Calculated properties

## Ca₂CuO₃ (dicalcium cuprate) (Immm, orthorhombic)
PBEsol+DMFT results
largest lasting moment of a d shell in the paramagnet: 0.750 μB
largest instantaneous moment of a d shell: 0.906 μB

## WIr₂O₇ (P-1, triclinic), compare: mixture
BEEF-vdW results
formation energy in BEEF-vdW: -1.232 eV per atom
spread of the formation energy over BEEF-vdW's ensemble: 0.285 eV per atom
spread of the energy above the mixture of its competing phases: 12 meV per atom
share of the ensemble in which it lies below the mixture of its competing phases: 0.00 %